Calculations on O3 Sn1 Sr1 in #74 (temperature: 300) with PET-OMAD, anharmonic (SCPH) (on a structure that the potential relaxed and DFT didn't) yield a lowest static mode wavenumber in the superlattice at 300 K from SCPH using a machine-learned force field of -39 cm⁻¹, a static frequency of the softest cell-doubling mode at 300 K (SCPH, machine-learned potential) of -39 cm⁻¹ and a SCPH anharmonicity score at 300 K computed with a machine-learned interatomic potential of 0.25.

With PBEsol, we obtain for α-LiMgN in #216 (remark: without LO-TO splitting) a highest-frequency Γ mode without LO–TO splitting of 494 cm⁻¹.

Calculations on Cl7 Mo1 Tc1 in #12 with r²SCAN+rVV10 yield a volume per atom of 23.7 Å3/atom.

With PBEsol, we obtain for Al2 N3 Sc1 in #156 (+3% uniaxial strain along [0001]) an electron effective mass of 1.31 m_e.